crystal & symmetry & case & theory & remark & net magnetic moment μ [μB/atom] \\
\hline
EuCuSeF & P4/nmm & - & r2SCAN & - & 1.75 \\
Cu8OsSi3Se12 & P1 & - & r2SCANh & - & 0.00 \\
CuGa2Si2N5 & P-6m2 & - & r2SCAN & - & 0.00 \\
EuZn(OH)4·H2O & P-1 & - & r2SCAN & - & 0.53 \\
DyZr3N2 (dysprosium zirconium nitride) & P21/c & - & r2SCAN & 4f moments left out & 0.00 \\
CoScF5 & C2/c & - & r2SCAN+U & - & 0.00 \\
CdGa2SiN4 & R-3 & - & r2SCAN & - & 0.00 \\
ZnSi3P2 & Cmc21 & - & HSEsol & - & 0.00 \\
KY4Ge5 (potassium yttrium germanide) & Cmcm & - & PBEsol & - & 0.00 \\
Ca2RhAlO6 (calcium rhodium aluminum oxide) & C2/m & - & HSE06 & - & 0.20 \\
Ti4CdC3 & P63/mmc & - & r2SCAN & - & 0.00 \\
Ga3SbO6F2 & P-31c & - & rev-vdW-DF2 & - & 0.00 \\
U2O2Cl4F & Cmmm & - & r2SCAN+U & - & 0.00 \\
Cd2NiO4 (cadmium nickel oxide) & P4122 & - & r2SCAN+U & - & 0.00 \\
B2 CoAl & - & - & rev-vdW-DF2 & - & 0.00 \\
K3PaPu2Te6 & C2/m & - & r2SCAN+rVV10 & - & 1.00 \\
NbNi4Rh intermetallic & F-43m & - & r2SCAN & - & 0.30 \\
La2Rh2Zn15 intermetallic & C2/m & - & r2SCAN & - & 0.00 \\
Mn8Si (manganese silicide) & Fmm2 & - & r2SCAN & - & 0.59 \\
In2Sn3Si2 (indium tin silicide) & P1 & - & r2SCAN & - & 0.00 \\
Na2MoF6 (sodium molybdenum fluoride) & P-31m & +1.5% biaxial strain in the (10-10) plane, other dimensions held & HSE06 & - & 0.22 \\
Sr2ZnSbP & Cmc21 & - & r2SCAN+rVV10 & - & 0.00 \\
Er5In2Sb2 (erbium indium antimonide) & Cmce & - & r2SCAN+rVV10 & 4f moments left out; the magnetic order is undecided & 0.09 \\
Ni3Cu2Al & P4mm & - & r2SCAN & the magnetic order is undecided & 0.00 \\